First-principles data

## GaRu₂Mg₂ (space group P4/mbm)
DFT-r2SCAN results
energy above hull: 68 meV/atom
cohesive energy: 3.93 eV/atom
states at Fermi level: 0.56 per eV per atom
unenhanced Sommerfeld coefficient: 6.60 mJ/(mol K²)
density: 6.33 g/cm³

## AlCoFeTi (space group F4̄3m)
PET-OMAD-S (machine-learned potential) results
lowest optical phonon at the zone centre (negative if imaginary): 271.0 cm⁻¹
mean linear thermal expansion coefficient at 300 K: 8.219 10⁻⁶/K
mean Grüneisen parameter at 300 K: 1.544
heat capacity at constant pressure at 300 K: 87.84 J/(mol K)
entropy at 298.15 K: 86.48 J/(mol K)

## HfSc₂ (space group C2/m)
DFT-r2SCAN results
energy above hull: 20 meV/atom
cohesive energy: 4.79 eV/atom
states at Fermi level: 0.75 per eV per atom
unenhanced Sommerfeld coefficient: 5.34 mJ/(mol K²)
density: 6.25 g/cm³
formation energy with spin-orbit coupling: 0.015 eV/atom

## Pd₃IrGe₂ (space group Ibam)
DFT-r2SCAN results
energy above hull: 64 meV/atom
cohesive energy: 4.91 eV/atom
states at Fermi level: 0.35 per eV per atom
unenhanced Sommerfeld coefficient: 5.04 mJ/(mol K²)
density: 11.61 g/cm³
formation energy with spin-orbit coupling: -0.372 eV/atom

## Os₂ThSi₂ (space group I4/mmm)
DFT-r2SCAN results
isochoric heat capacity (50 K): 35.0 J/(mol K)
isochoric heat capacity (100 K): 66.5 J/(mol K)
isochoric heat capacity (200 K): 98.5 J/(mol K)
isochoric heat capacity (298 K): 111.0 J/(mol K)
isochoric heat capacity (600 K): 121.0 J/(mol K)
isochoric heat capacity (1000 K): 123.5 J/(mol K)

## Rh₃NdSi₂ (space group Imma)
DFT-r2SCAN results
energy above hull: 0.0 meV/atom
states at Fermi level: 0.16 per eV per atom
unenhanced Sommerfeld coefficient: 2.28 mJ/(mol K²)
density: 8.73 g/cm³

## Co₅Ir₂Pt₃ (space group P3m1)
PBEsol+DMFT results
electronic heat capacity coefficient γ: 150.5 mJ/(mol K²)

## CrFeP2 (space group Pmc21)
DFT-r2SCAN results
energy above hull: 40 meV/atom
cohesive energy: 4.20 eV/atom
states at Fermi level: 0.14 per eV per atom
unenhanced Sommerfeld coefficient: 1.32 mJ/(mol K²)
density: 5.87 g/cm³